DFT results

Task: estimate the r2SCAN+rVV10 result for MgUI6 [P-31m].
Answer: absolute local spin moment on U including SOC 1.96 Bohr magnetons

Q: What does r2SCAN meta-GGA give for the Sm/CdS (000-1) contact?
A: The areal energy density of the interface is -3.73 J/m^2.

Q: What does r2SCAN meta-GGA give for Y3InO6 [Cmc2_1] (T = 600 K)?
A: The lattice thermal conductivity (k_L) is 2.0 W/(m K), the phonon thermal conductivity of the isotopically pure crystal is 2.0 W/(m K), the phonon thermal conductivity for a grain size of 100 nm is 1.8 W/(m K), the thermal diffusivity of the lattice is 0.69 mm²/s, the volumetric heat capacity at constant volume is 2.84 MJ/(m³ K) and the heat-capacity-weighted anharmonic linewidth-to-frequency ratio in percent is 4.8.

Task: estimate the r2SCAN meta-GGA result for SrCaZnAl [F-43m].
Answer: unscreened free-electron (Drude) plasma energy 4.94 eV, energy of the lowest-lying plasmon 11.13 eV, negative of the ratio of the real to the imaginary part of the permittivity at 633 nm 0.09, solar-weighted absorptance of an optically thick sample 36 %, fraction of daylight transmitted by a 10-nm-thick film 27 % and average interband contribution to Im(ε) in the 800–2500 nm range 17

Task: estimate the r2SCAN+rVV10 with HSE06 band edges result for a Fe(Cd) center in ordered CdSe0.2S0.8 [R3m] (at (0, 0, 0) on Wyckoff site 3a, growth optimized to form this defect).
Answer: formation energy at the VBM for charge state +1 -0.60 eV, formation energy at the VBM for charge state 0 0.30 eV and formation energy at the VBM for charge state -1 2.66 eV

Q: What does HSE06 hybrid DFT give for the (010) surface of CsEuBr3 [Pnma] (ending in Br over Eu, from the bulk band edges)?
A: The conduction band minimum below the vacuum level is 1.42 eV.

Task: estimate the r2SCAN+rVV10 result for CdGa4Sb4Se [R3m].
Answer: ΔH_f -0.30 eV per atom

Q: What does r2SCAN meta-GGA give for Sr2LuIrO6 [P2_1/c]?
A: The single-crystal elastic constant C11 is 235 GPa, the single-crystal elastic constant C12 is 134 GPa, the single-crystal elastic constant C13 is 114 GPa, the single-crystal elastic constant C22 is 236 GPa, the single-crystal elastic constant C23 is 94.8 GPa and the single-crystal elastic constant C33 is 269 GPa.